DFT results

| Crystal | Symmetry | Method | Result |
|---|---|---|---|
| MgMnO(AsO4) | P2_12_12_1, No. 19 | r²SCAN+U | conventional cell volume (Z = 4) 408.6 Å³ |
| BaIn2Ga2 | I4/mmm, No. 139 | PET-MAD-S 1.6 (machine-learned potential) | conventional cell volume (10 atoms) 258.5 Å³ |